DFT results

compound  space group  functional  result
SnInSrH  P3m1  PBE0+SOC  unit cell volume 98.83 Å³; number of formula units Z 1
Pd$_{5}$BaAs$_{3}$  Cmcm  r2SCAN  cell volume (36 atoms) 683.3 Å³; volume per atom 18.98 Å³
Ba4BiSbN  I4mm  r²SCAN+rVV10  cell volume (14 atoms) 515.5 Å³
Cd$_{4}$SiSe$_{6}$  Cc  r²SCAN+rVV10  volume of the unit cell 1145 Å³; number of atoms in the cell 44; volume per atom 26.02 Å³